Calculated properties

Pb3WS6 (space group Fm-3m) by DFT (PBEsol) => unit cell volume (Z = 4) 998.0 Å³, volume per atom 24.95 Å³
Th₅Si₃ (space group P6₃/mcm, no. 193) by r2SCAN meta-GGA => unit cell volume (16 atoms) 433.9 Å³
Ga₂CuIr (space group Cmme, no. 67) by r2SCAN meta-GGA => unit cell volume (16 atoms) 217.1 Å³, volume per atom 13.57 Å³
MgPbBaF₆ (space group Cmcm, no. 63) by DFT (PBEsol) => unit cell volume 508.6 Å³, number of atoms in the cell 36
MgS (space group P6₃mc, no. 186) by PET-OMat-S (machine-learned potential) => unit cell volume 277.1 Å³, number of atoms in the cell 12, volume per atom 23.10 Å³
AlGa₂Ho₄Si₂ (space group C2/m, no. 12) by r2SCAN meta-GGA => unit cell volume 1529 Å³, number of atoms in the cell 72
InTe (space group Pm-3m) by PET-OMAD-S (machine-learned potential) => unit cell volume (2 atoms) 54.29 Å³
NaRbSe (space group P4/nmm, no. 129) by MACE-MPA-0 (machine-learned potential) => unit cell volume (6 atoms) 190.7 Å³, volume per atom 31.79 Å³
Ti3InN (space group Pm-3m) by SevenNet-l3i5 (machine-learned potential) => unit cell volume (Z = 1) 74.21 Å³
Sn₁₆AuCa₇O₃₂ (space group Cm, no. 8) by r2SCAN meta-GGA => unit cell volume 1718 Å³, number of formula units Z 2, volume per atom 15.34 Å³
NiTaHfP (space group P2₁/m, no. 11) by r2SCAN meta-GGA => unit cell volume (Z = 2) 120.8 Å³
In₄As₃Se (space group I-42m, no. 121) by r²SCAN+rVV10 => unit cell volume 472.2 Å³, number of formula units Z 2, volume per atom 29.51 Å³
Ga₂Au (space group Fm-3m, no. 225) by PET-OMat-S (machine-learned potential) => unit cell volume (12 atoms) 238.0 Å³
ordered Zr₀.₅Ti₀.₅O₂ (space group P-4m2, no. 115) by PET-OMAD-S+D3(BJ) (machine-learned potential) => unit cell volume (6 atoms) 61.03 Å³
V₂WNbGe₂ (space group P4mm, no. 99) by DFT-LDA => unit cell volume 85.69 Å³, number of atoms in the cell 6, volume per atom 14.28 Å³
Al₂In₃P₂Sb₃ (space group R3m, no. 160) by r2SCAN meta-GGA => unit cell volume (hexagonal axes) 866.8 Å³, number of formula units Z 3